DFT results

With r²SCAN, we obtain for Sc₈P₃OS₃ in R-3m a ħω_p (intraband, unscreened) of 2.73 eV, a minimum principal-axis bare plasma energy ħω_p,min of 2.46 eV, a ħω of the lowest plasmon of 17.89 eV, a plasmonic figure of merit −ε′/ε″ at 633 nm of 0.06, a solar absorptance of an opaque sample of 52 % and a luminous transmittance T_lum for a 10 nm thin film of 53 %.